First-principles data

Formula  Symmetry  Method  Average distance between Li and its 14 nearest neighbours [angstrom]
FeNi2LiAl2  Pm  PBE  2.684